Computed values

- triclinic Mg4ZnSTe2Se2 [P1]: r²SCAN average distance between Te and its 4 nearest neighbours 2.753 Å